Computed values

Na3Li3In2F12 (Ia-3d) / r2SCAN meta-GGA / frequency of the most intense IR-active phonon 480 cm⁻¹ / intensity of the strongest IR band 1886 km/mol / IR intensity summed over all modes 4234 km/mol / highest polar longitudinal optical phonon frequency 597 cm⁻¹
Th<sub>3</sub>Bi<sub>4</sub> (#220) / HSE06 hybrid DFT / high-frequency dielectric constant 29.6 / refr. index 5.44 / optical birefringence 0.000 / reflectance R (hν < E<sub>g</sub>) 0.475 / electronic polarizability 48.0 Å³ per formula unit
ScZr4Se8 (R-3m) / r2SCAN meta-GGA / calculated density 5.51 g cm⁻³ / signed distance to the hull of all other phases (positive above) 2 meV/atom / E<sub>coh</sub> 5.27 eV per atom / DOS at E<sub>F</sub> 0.38 per eV per atom
LaRhPt<sub>2</sub> (#166) / r2SCAN meta-GGA / bare plasma frequency ω<sub>pl</sub> 2.88 eV / root mean square (RMS) electron velocity on the Fermi surface 3.01 ×10⁵ m/s / λ × ρ<sub>0</sub> 19.7 ×10⁻¹⁶ Ω m² / smallest intraband plasma frequency 2.67 eV / ħω_p (max) 2.98 eV / ρ<sub>0λ</sub> along the best axis 19.1 ×10⁻¹⁶ Ω m²
VRuRhAl (#216) / r2SCAN meta-GGA / bare plasma frequency ω<sub>pl</sub> 1.94 eV / root mean square (RMS) electron velocity on the Fermi surface 1.46 ×10⁵ m/s / λ × ρ<sub>0</sub> 20.3 ×10⁻¹⁶ Ω m² / transport spin polarization 95 %
MgGeSb2 (I-42d), at 1.5 GPa / HSE06 hybrid DFT (remark: without LO-TO splitting) / highest-frequency Γ mode without LO–TO splitting 271 cm⁻¹
GaN–Al<sub>0.1875</sub>Ga<sub>0.8125</sub>N heterointerface on a (0001) GaN substrate / HSE06 with spin–orbit coupling / E<sub>c</sub>(Al<sub>0.1875</sub>Ga<sub>0.8125</sub>N) - E<sub>c</sub>(GaN) 0.202 eV / computed bandgap of GaN 3.22 eV / computed bandgap of Al<sub>0.1875</sub>Ga<sub>0.8125</sub>N 3.57 eV
IrCuAl<sub>2</sub> (#123) / DFT-LDA / lowest optical-branch frequency at the BZ center (negative for an imaginary mode) 121.8 cm⁻¹
Sc<sub>3</sub>Ag<sub>4</sub>Si<sub>4</sub> (#71) / r2SCAN meta-GGA / g(E<sub>F</sub>) 0.40 per eV per atom
Nb<sub>6</sub>Cr (#12), uniaxial strain ε = +1% along [100] / BEEF-vdW / atomic volume 17.3 Å³ per atom
beta-W, -1.5% strain along [110], no Poisson relaxation / r2SCAN meta-GGA (remark: doubtful) / density of electronic states g(E) within roughly 0.2 eV on either side of the Fermi level 0.325 states/eV per atom
CaGaO(BO<sub>3</sub>) (#37), N replacing O, Wyckoff position 8d at (0.2, 0.36, 0.32), chemical potential limit that minimizes the defect formation energy / r2SCAN with HSE06 band edges / formation energy with the Fermi level at midgap 2.66 eV
K<sub>2</sub>LaPuSe<sub>4</sub> (#10) / r2SCAN+rVV10 / net magnetization 0.24 T
PrGeSi (#74) / r2SCAN meta-GGA / bare plasma frequency ω<sub>pl</sub> 5.07 eV / root mean square (RMS) electron velocity on the Fermi surface 7.70 ×10⁵ m/s / λ × ρ<sub>0</sub> 15.7 ×10⁻¹⁶ Ω m² / smallest intraband plasma frequency 4.25 eV / ħω_p (max) 5.97 eV / ρ<sub>0λ</sub> along the best axis 12.3 ×10⁻¹⁶ Ω m²
ZnMn<sub>2</sub>F<sub>6</sub> (#136) / r2SCAN+U / Pugh ratio (K/G) 3.22 / compressional wave velocity 5.84 km/s / sound velocity v<sub>T</sub> (shear mode) 2.74 km/s / average sound velocity 3.08 km/s / Debye temp. 394 K / glass limit of κ<sub>lat</sub> 1.2 W/(m·K)
CaFe2O4-type SrY<sub>2</sub>O<sub>4</sub>, Mg replacing Y, Wyck. 4c, x/a = 0.08, y/b = 0.25, z/c = 0.39 / HSE06 hybrid DFT / (+/−) defect level above the top of the valence band 0.97 eV / (+/−) defect level below the bottom of the conduction band 4.37 eV